Computed values

Sb₂AlAs₃ [P3̄m1] by MS1 -> unit-cell volume 133.0 Å³, number of formula units Z 1, volume per atom 22.17 Å³
Pt₃PdLa₄Ge₄N₄ [I4̄2m] by PET-OMat-S (machine-learned potential) -> unit-cell volume 570.7 Å³, number of formula units Z 2, volume per atom 17.84 Å³
Na₂Rb₄PAs [P6̄m2] by r2SCANh -> unit-cell volume (8 atoms) 278.1 Å³, volume per atom 34.76 Å³
Ni₂CoVSi₅ [Imm2] by PBEsol -> unit-cell volume 232.2 Å³, number of formula units Z 2
ferrosilite (FeSiO₃) [Pbca] by LDA (remark: it relaxed far from the starting structure) -> unit-cell volume 843.2 Å³, number of formula units Z 16, volume per atom 10.54 Å³
cubic Laves phase Rh₂Y by PBE -> unit-cell volume (24 atoms) 429.8 Å³
Sn₂Zn₂SbP₃ [C2] by r2SCAN+rVV10 -> unit-cell volume 388.8 Å³, number of formula units Z 2, volume per atom 24.30 Å³
MgLa₅Te₈ [I4̄] by r2SCAN+rVV10 -> unit-cell volume (Z = 2) 892.4 Å³, volume per atom 31.87 Å³
CuAu-ordered Ga₂AsSb by r2SCAN -> unit-cell volume 102.9 Å³, number of formula units Z 1
GaRbTe₂ [I4̄2d] by r2SCAN+rVV10 -> unit-cell volume 585.1 Å³, number of formula units Z 4
Al₂PAs [C2] by PET-MAD-S 1.6 (machine-learned potential) -> unit-cell volume 173.6 Å³, number of atoms in the cell 8
Al₂Pd₂Ba [I4/mmm] by r2SCAN -> unit-cell volume 226.5 Å³, number of formula units Z 2, volume per atom 22.65 Å³
ZnCdTe₂ [P3m1] by MACE-MPA-0 (machine-learned potential) -> unit-cell volume (4 atoms) 133.0 Å³
SnBeAg₂Te₄ [I4̄2m] by r2SCAN+rVV10 -> unit-cell volume (Z = 2) 477.0 Å³, volume per atom 29.81 Å³
CdGeTe₂ [I4/mcm] by LDA -> unit-cell volume (Z = 4) 425.2 Å³, volume per atom 26.58 Å³
face-centered cubic Sn by LAK -> unit-cell volume 119.1 Å³, number of atoms in the cell 4
CoLiBr₂F [C2/m] by r2SCAN+U -> unit-cell volume (Z = 4) 388.0 Å³, volume per atom 19.40 Å³
LuLaP₂ [P4/mmm] by PET-MAD-S 1.6 (machine-learned potential) -> unit-cell volume (Z = 1) 97.57 Å³
CuMgP [P6₃mc] by r2SCAN+rVV10 -> unit-cell volume (Z = 2) 88.30 Å³
PtY₂Li [Fm3̄m] by SCAN -> unit-cell volume (16 atoms) 343.6 Å³, volume per atom 21.48 Å³
Be [P6₃/mmc] by revPBE -> unit-cell volume 16.37 Å³, number of atoms in the cell 2, volume per atom 8.184 Å³
KAu4Sn2 [I-4c2] by r2SCAN -> unit-cell volume 661.9 Å³, number of atoms in the cell 28
RbLiCdSeS [C2221] by rMS-RPBEl -> unit-cell volume (Z = 4) 555.4 Å³, volume per atom 27.77 Å³
Ga2AlSbAs2 [P3m1] by r2SCAN -> unit-cell volume 148.8 Å³, number of formula units Z 1